1. tetragonal Fe<sub>9</sub>CoPd<sub>2</sub> [No. 123]: AM05 total magnetic moment per atom 2.21 μB/atom
2. orthorhombic Mg<sub>4</sub>H<sub>3</sub>F<sub>5</sub> [No. 44]: DFT-PBE electron effective mass m* 0.66 mₑ
3. tetragonal Ti<sub>3</sub>Fe<sub>10</sub>Si<sub>7</sub> [No. 139]: DFT-r2SCAN ρ<sub>calc</sub> 6.91 g/cc, formation energy with respect to competing phases 12 meV per atom, cohesive energy 5.09 eV/atom, total DOS at the Fermi energy 0.10 per eV per atom
4. tetragonal W<sub>3</sub>Ti<sub>2</sub> [No. 139]: revPBE density of states within about 0.2 eV of the Fermi energy 1.237 states/eV per atom
5. TaCoNi [Imma]: DFT-r2SCAN E<sub>form</sub> -0.16 eV/atom
6. hexagonal Ra<sub>2</sub>ZnSi [No. 194]: DFT-PBEsol total magnetic moment per atom 0.00 μB/atom
7. epsilon-VO(PO4) [Cc]: DFT-r2SCAN maximum electromechanical coupling coefficient k_t² 19.2 %, d<sub>33</sub>,max 20.3 pC/N, piezoelectric coefficient e<sub>33</sub> along the direction of its maximum 1.10 C/m², max. clamped-film piezoelectric constant e31,f 0.82 C/m², piezoelectric voltage coefficient g<sub>33</sub> along the direction of its maximum 194.4 mV m/N, max. harvester FoM e<sub>31</sub>,f²/ε 6.7 GPa
8. tetragonal BaSrTe<sub>4</sub> [No. 97], temperature: 300: Boltzmann equation in PET-MAD (on a structure that the potential relaxed and DFT didn't) Λ<sub>50</sub> at 300 K (phonon BTE, MLIP) 15.2 nm
9. orthorhombic Sr<sub>2</sub>Pr<sub>5</sub>Pt<sub>7</sub> [No. 63]: r2SCAN+rVV10 E<sub>form</sub> -1.07 eV/atom
10. stannite Cu2ZnSiTe4 [I-42m]: DFT-HSE06 calculated E<sub>gap</sub> 1.11 eV [experiment: band gap = 1.47 eV (stannite, 300 K, direct)]
11. BaMgGe2 [Pnma]: DFT-PBEsol signed spin polarisation of the current (majority +, minority −) 0.0 %, plasma frequency ratio (largest/intermediate) 1.3
12. monoclinic Ge(PO<sub>4</sub>)(OH) [No. 9]: r2SCAN+D4 E<sub>form</sub> -1.97 eV/atom